tetragonal magnesium iron chromium oxide (MgFeCrO4) (P4122), 300 K by r2SCAN+U → 50% thermal conductivity accumulation frequency 89 cm⁻¹, 90% thermal conductivity accumulation frequency 173 cm⁻¹
monoclinic CuMgSe2O8 (P21/c), 600 K by r2SCAN → 50% thermal conductivity accumulation frequency 52 cm⁻¹, 90% thermal conductivity accumulation frequency 202 cm⁻¹
hexagonal TiSrSi3O9 (P-6c2), 300 K by r2SCAN → 50% thermal conductivity accumulation frequency 77 cm⁻¹, 90% thermal conductivity accumulation frequency 356 cm⁻¹
trigonal AlSiSe3 (P-31m), 600 K by r2SCAN+rVV10 → 50% thermal conductivity accumulation frequency 57 cm⁻¹, 90% thermal conductivity accumulation frequency 105 cm⁻¹
rhombohedral zirconium sulfide (ZrS2) (R-3m), 300 K by r2SCAN+rVV10 → 50% thermal conductivity accumulation frequency 51 cm⁻¹, 90% thermal conductivity accumulation frequency 149 cm⁻¹
monoclinic tin sulfide (Sn2S3) (P21/m), 300 K by r2SCAN+rVV10 → 50% thermal conductivity accumulation frequency 33 cm⁻¹, 90% thermal conductivity accumulation frequency 108 cm⁻¹
CaFe2PN (Cmcm), at 300 K by r2SCAN → 50% thermal conductivity accumulation frequency 97 cm⁻¹, 90% thermal conductivity accumulation frequency 192 cm⁻¹
orthorhombic barium iron titanium oxide (Ba4FeTi2O10) (Cmce), 600 K by r2SCAN+U → 50% thermal conductivity accumulation frequency 50 cm⁻¹, 90% thermal conductivity accumulation frequency 420 cm⁻¹
rhombohedral ordered Mg0.5Hg0.5Se (R3m), 300 K by r2SCAN+rVV10 → 50% thermal conductivity accumulation frequency 65 cm⁻¹, 90% thermal conductivity accumulation frequency 95 cm⁻¹
LaAuSn (F-43m), at 600 K by r2SCAN → 50% thermal conductivity accumulation frequency 25 cm⁻¹, 90% thermal conductivity accumulation frequency 107 cm⁻¹
monoclinic ordered CdSiAs1.5P0.5 (C2), 600 K by r2SCAN → 50% thermal conductivity accumulation frequency 31 cm⁻¹, 90% thermal conductivity accumulation frequency 74 cm⁻¹
monoclinic MnCrP2O8 (P21/m), 300 K by r2SCAN+U → 50% thermal conductivity accumulation frequency 68 cm⁻¹, 90% thermal conductivity accumulation frequency 164 cm⁻¹
orthorhombic ZnCu2SiTe2S2 (Fmm2), 300 K by r2SCAN → 50% thermal conductivity accumulation frequency 36 cm⁻¹, 90% thermal conductivity accumulation frequency 57 cm⁻¹
monoclinic Zn3TeSe2 (Cc), 300 K by r2SCAN+rVV10 → 50% thermal conductivity accumulation frequency 39 cm⁻¹, 90% thermal conductivity accumulation frequency 91 cm⁻¹
Cs2UO2Br4 (P21/c), at 300 K by r2SCAN+rVV10 → 50% thermal conductivity accumulation frequency 19 cm⁻¹
orthorhombic TmSeO3Cl (Pnma), 300 K by r2SCAN → 50% thermal conductivity accumulation frequency 45 cm⁻¹, 90% thermal conductivity accumulation frequency 142 cm⁻¹
orthorhombic zirconium tin selenide (ZrSnSe4) (Imm2), 600 K by r2SCAN+rVV10 → 50% thermal conductivity accumulation frequency 35 cm⁻¹, 90% thermal conductivity accumulation frequency 83 cm⁻¹
trigonal sodium chromium chloride (Na3CrCl6) (P-31c), 300 K by r2SCAN+U → 50% thermal conductivity accumulation frequency 30 cm⁻¹, 90% thermal conductivity accumulation frequency 120 cm⁻¹